DFT results

With r2SCAN, we obtain for CaFe2O4 (P1) a net magnetisation of 0.00 μB per formula unit. Calculations on intermetallic Li₁₄Sr₂Ga₃ (R32, rhombohedral) with PBEsol yield a net magnetisation of 0.00 μB per formula unit.